[HSE06, on the structure from r²SCAN, of the electrons alone, at long wavelengths] GdTaO3 [P21]: Δn (HSE06) = 0.717, index of refraction calculated with HSE06 = 2.514